Computed values

crystal  symmetry  method  hyperbolic spectral bandwidth Δ(ħω) [eV]  average imaginary part of the interband relative permittivity (800–2500 nm)
Zr4Ta3  P6/mmm  r2SCAN meta-GGA  0.00  58
intermetallic MgAu₂Al₂  Pmmn, orthorhombic  r2SCAN meta-GGA  0.00  24
intermetallic SrPd₃Ga₅  Cmcm, orthorhombic  r2SCAN meta-GGA  0.00  45
intermetallic MgAg₂Ga₆  P6/mmm, hexagonal  r2SCAN meta-GGA  0.00  56
rhodium palladium indium carbide Rh₄Pd₂In₂C  P4/mmm, tetragonal  r2SCAN meta-GGA  0.00  37
intermetallic Zr₂Ti₃Co₂  C2/m, monoclinic  r2SCAN meta-GGA  0.00  43
intermetallic YNiPt  P6̄2m, hexagonal  r2SCAN meta-GGA  0.00  43
intermetallic Sc₆Pd₅Zn  Cmmm, orthorhombic  r2SCAN meta-GGA  0.00  20
calcium nickel copper phosphide Ca₂Ni₃CuP₄  P4̄m2, tetragonal  r2SCAN meta-GGA  0.00  32
intermetallic La₂PdSn₃  Cm, monoclinic  r2SCAN meta-GGA  0.00  45
yttrium palladium telluride Y₂PdTe  R3m, rhombohedral  r2SCAN+rVV10  0.00  26
intermetallic Ca₂CuAu₃Ga₄  P4̄m2, tetragonal  r2SCAN meta-GGA  0.00  39
intermetallic CaLaY₂Ru  P4/mmm, tetragonal  r2SCAN meta-GGA  0.00  33
magnesium palladium antimonide Mg₂Pd₅Sb₂  P4/mmm, tetragonal  r2SCAN meta-GGA  0.00  48
intermetallic Sr₆Pd₅  Immm, orthorhombic  r2SCAN meta-GGA  0.00  34
intermetallic Nb₁₂PdGa₃  Pmmm, orthorhombic  r2SCAN meta-GGA  0.00  61